Computed values

## (100) protactinium tetrachloride surface (space group I4_1/amd), outermost layer Cl, subsurface PaCl2
r2SCAN+rVV10 results
position of filled surface states above the valence band edge: 0.42 eV
empty surface state depth below E_C: 0.11 eV
mean of the two principal surface stresses (tension positive): -0.3 N/m

## hexagonal Zr3Al3C5(0001)/cubic BaSnO3(100) interface
r2SCAN+rVV10 results
remark: this method failed a lab check: work of separation
interface separation energy: 3.12 J/m^2

## AgCd2GaS4 (space group I-42m)
DFT-r2SCAN results
hole effective mass m_h* harmonically averaged over directions: 0.549 m0

## AcCr(PO4)2 (space group P-3)
r2SCAN+U results
distance between the nearest phosphorus and oxygen atoms: 1.53 angstrom
distance between the nearest chromium and oxygen atoms: 1.97 angstrom
distance between the nearest actinium and oxygen atoms: 2.76 angstrom

## Hf4TiZn5 (space group P4/mmm)
DFT-r2SCAN results
formation energy: -0.23 eV atom⁻¹

## (01-120) ordered Mg0.2Cd0.8S surface (space group R3m), outermost layer MgCd4S5, subsurface MgCd4S5
r2SCAN+rVV10 results
surface energy averaged over both terminations: 0.62 J/m^2
average isotropic surface stress (positive = tensile): 0.1 N/m

## ZrCdAl2 (space group P4/mmm)
DFT-HSE06 results
N(E) within ~0.2 eV of E_F: 0.214 states/eV per atom
Fermi velocity averaged over the Fermi surface: 9.509 10⁵ m/s
polycrystalline shear modulus in the Voigt-Reuss-Hill approximation: 70.54 GPa
isotropic Young's modulus in the Voigt–Reuss–Hill (VRH) scheme: 172.1 GPa
elastic constant C11: 192.9 GPa
elastic constant C12: 63.62 GPa

## F6PdZr (space group P-31c)
DFT-r2SCAN results
formation energy: -3.01 eV atom⁻¹

## ordered MgTe0.25Se0.75 (space group R3m), manganese replacing magnesium, 3a site (0, 0, 0), most favorable growth conditions for the defect
r2SCAN+rVV10 with HSE06 band edges results
defect formation energy ΔH_D,q (q = -1, E_F = E_V): 3.14 eV

## Sr3CaSb2S (space group Immm)
r2SCAN+rVV10 results
bulk/shear modulus ratio: 1.60
P-wave velocity V_P: 4.27 km/s
shear wave velocity: 2.50 km/s
Debye-averaged speed of sound: 2.77 km/s
Debye temperature: 253 K
κ_min: 0.49 W/m-K

## Pb3Zn3(TeO6)(PO4)2 (space group P321)
DFT-r2SCAN results
density of states effective mass for electrons: 0.52 m0
effective density of states in the conduction band at 300 K: 9.3e+18 cm⁻³
energy distance from the lowest conduction band to the next: 1.13 eV
hole effective mass m_h*: 5.6 m0
m*_DOS,h: 7.6 m0
VB effective density of states at 300 K: 5.2e+20 cm⁻³

## F7PtSm (space group P2_1/c)
DFT-r2SCAN results
elastic constant C11: 99.8 GPa
elastic constant C12: 29.2 GPa
elastic constant C13: 47.0 GPa
elastic constant C22: 60.3 GPa
elastic constant C23: 42.4 GPa
elastic constant C33: 93.8 GPa

## CsHS (space group P21/m)
DFT-r2SCAN results
ε_∞ (isotropic average): 2.688
orientationally averaged refractive index in the long-wavelength limit: 1.640

## HfMn (space group Pm-3m)
DFT-r2SCAN results
magnitude of the Hf spin magnetic moment with spin-orbit coupling: 0.49 Bohr magnetons
magnitude of the Mn spin magnetic moment with spin-orbit coupling: 3.28 Bohr magnetons
total m_s (with SOC): 2.36 μB per formula unit

## (112) GaTi4Zn3 surface (space group Pmmm)
DFT-r2SCAN results
work function φ: 4.34 eV

## ordered Mg0.5Zn0.5SiP2 (space group I-4), using the CdZnSi2P4 cell parameters
DFT-HSE06 results
calculated minimum vertical band gap: 2.101 eV